{"compound": "BaRh₂Sn", "space_group": "R-3m", "method": "HSE06", "lowest zone-center optical phonon frequency (negative if imaginary) [cm^-1]": 57.86}
{"compound": "Cs₂TlInCl₄", "space_group": "P2/m", "system": "in the unit cell of Cs₂TlInBr₄", "method": "r2SCAN", "lowest zone-center optical phonon frequency (negative if imaginary) [cm^-1]": -46.47}